Computed values

[r²SCAN with HSE06 band edges] Ca2Al2Sn2O9 [Pbcn]: p-type pinning energy E_pin(p) − E_VBM = 1.12 eV, depth of the n-type pinning level below EC = 0.14 eV
[r²SCAN] Co7NiP4 [Pm, monoclinic]: n(Co 3d) per atom summed over filled states = 7.9, occupied Co 3d band centre relative to the VBM = -2.36 eV, n(Ni 3d) per atom summed over filled states = 8.8, occupied Ni 3d band centre relative to the VBM = -2.17 eV, n(P 3p) per atom summed over filled states = 3.7, occupied P 3p band centre relative to the VBM = -5.87 eV
[MACE-MPA-0 (machine-learned potential)] Ag2ZnGeTe4 [I-42m]: enthalpy of formation = -0.19 eV/atom
[HSE06] EuAl2Br8 [P2/c]: theoretical bandgap energy = 3.65 eV
[r²SCAN] zirconium dodecaboride [Fm-3m, cubic], V_Zr^0, in the zirconium-rich limit: formation energy before relaxation = 5.12 eV, net moment change = 0.0 Bohr magnetons
[r²SCAN] LiCo2Ge [Fm-3m] (remark: metallic, and in good metals electrons carry most of the heat): Wiedemann–Franz estimate of κe at T = 300 K = 170 W/m·K, K/G = 1.24, longitudinal acoustic velocity = 5.96 km/s, transverse speed of sound = 3.72 km/s, mean sound speed = 4.09 km/s, θD = 552 K, theoretical minimum κL = 1.5 W/m·K
[r²SCAN with HSE06 band edges] rhombohedral lanthanum oxide fluoride, vanadium replacing La: photoluminescence linewidth at 300 K for recombination of a conduction-band electron with the defect in charge state +2 = 0.81 eV
[r²SCAN] HfTaCo3Ga [Cmc21]: atomic volume = 13.7 A^3/atom
[r²SCAN] Sc2Ru3Si4 [C2/c, monoclinic]: mean atoms-in-molecules (AIM) basin volume for Sc = 10.4 Å³, mean atoms-in-molecules (AIM) basin volume for Ru = 18.7 Å³, mean atoms-in-molecules (AIM) basin volume for Si = 13.8 Å³
[r²SCAN] Ir4PtAl5 [P4/mmm, tetragonal]: bulk modulus K = 239 GPa
[r²SCAN] V6CoIr5 [C2/m, monoclinic]: Co atomic magnetic moment μ(Co) = 1.28 Bohr magnetons
[r²SCAN] CsAlF4 [P-62m]: constant-volume specific heat (Cv, 298 K) = 0.517 J g⁻¹ K⁻¹
[HSE06] LaYAuZn [F-43m], neutral Au-on-Zn antisite, 32-atom cell, from the pure elements (remark: doubtful: it includes the strain energy of another functional's geometry): formation energy E_f = -1.06 eV
[r²SCAN+rVV10] BaB38N38(-111) surface [P-1, triclinic]: surface IP = 4.09 eV
[r²SCAN] TiTc [Pm-3m, cubic]: root-mean-square displacement of Ti along one axis at 0 K = 0.041 angstrom, root-mean-square displacement of Tc along one axis at 0 K = 0.033 angstrom
[r²SCAN+rVV10] Y3AlTe4Se2 [Cmc21]: enthalpy of formation = -1.53 eV/atom
[r²SCAN] Hf6ZnAl [P4/mmm, tetragonal]: electric field gradient Vzz at Zn = 0.34 ×10²¹ V/m², Zn quadrupolar asymmetry parameter ηQ = 0.00, size of the Zn NMR quadrupolar coupling CQ = 1.00 MHz, highest pure quadrupole resonance frequency of zinc = 0.300 MHz, electric field gradient Vzz at Al = -0.08 ×10²¹ V/m², Al quadrupolar asymmetry parameter ηQ = 0.00
[r²SCAN] zinc hexafluorostannate [R-3, rhombohedral], (0001)-plane biaxial strain: -3%: lowest q = 0 optical phonon frequency ν_opt (minus sign if imaginary) = 134.2 cm⁻¹, mean clamped-ion dielectric constant = 2.302, static refractive index n(0) averaged over directions = 1.517, double refraction (ne − no) = 0.021
[r²SCAN+rVV10] Cu(O2)F [C2221]: enthalpy of formation = -0.80 eV/atom
[r²SCAN] AcPuN2Br [P2_1/m, monoclinic]: mh* (∥ b) = 2.6 m₀, hole effective mass along c = 6.2 m₀
[r²SCAN+rVV10] Sr6P3S [P2_1/c, monoclinic]: Sr 4d contribution to N(EF) in states per eV per Sr atom = 0.25, P 3p contribution to N(EF) in states per eV per P atom = 0.053, S 3p contribution to N(EF) in states per eV per S atom = 0.020
[r²SCAN] Sc6PtSn2 [P-62m, hexagonal]: bare Drude plasma energy = 2.74 eV, smallest principal Drude plasma energy ħω_p = 1.48 eV, energy of the lowest-lying plasmon = 13.94 eV, solar absorptance of an opaque sample = 50 %, light transmittance τv of a 10 nm layer = 36 %, spectral extent of optical hyperbolicity = 0.00 eV
[PBEsol] AcCd2BiO6 [R3, rhombohedral], under biaxial strain of -3.6% in the (0001) plane, other dimensions fixed (remark: doubtful): hole effective mass mh* harmonically averaged over directions = 2.528 m₀
[HSE06] Li2CuN [Pnma, orthorhombic]: theoretical bandgap energy = 0.83 eV
[r²SCAN] Ti2InN [R3m, rhombohedral], fixed Hf2InN cell: lowest q = 0 optical phonon frequency ν_opt (minus sign if imaginary) = 62.89 cm⁻¹
[r²SCAN+U] CrNbO4 [C2/m]: electron effective mass me* along the b direction = 1.1 m₀, conduction-band effective mass 35° off the bc-plane normal = 2.4 m₀, electron m* at 35° relative to the c axis = 5.4 m₀
[r²SCAN+rVV10] ordered Sr0.5Ca0.5In2SbAs(0001) surface [P-3m1, trigonal]: surface energy per unit area = 0.86 J m⁻²
[r²SCAN shifted to the HSE06 gap] Ce2N2Se [P-3m1, trigonal]: theoretical offset of the absorption onset above the band gap = 0.23 eV, energy at which direct absorption first reaches 10 per micrometre = 2.19 eV, coefficient of direct absorption for 589 nm light = 0.33 per μm, ideal solar cell efficiency η (thickness L = 0.5 μm, direct absorption) = 18.6 %
[r²SCAN] CsPbPdF6 [Imma, orthorhombic]: average electron effective mass = 2.30 m₀
[r²SCAN] La2Pd8As [Amm2, orthorhombic]: mean net atomic charge of La from Bader analysis = 1.69 e, mean net atomic charge of Pd from Bader analysis = -0.40 e, mean net atomic charge of As from Bader analysis = -0.16 e
[HSE06] AgScS2(10-11) surface [P-3m1, trigonal], a half-occupied layer of Ag termination above S, from the bulk band edges: surface IP = 6.04 eV
[r²SCAN] SmMn2Sn2 [I4/mmm, tetragonal], fixed SmMn2Ge2 cell: N(E) within ~0.2 eV of EF = 1.400 states/eV per atom, spin polarization near the Fermi level = 40.19 %, largest single-site spin moment (m_max) = 5.319 Bohr magnetons